Calculated properties

Y2MnC4 in Ibam by r2SCAN -> mass of Al taken up in step 1 relative to initial sample mass 5.8 %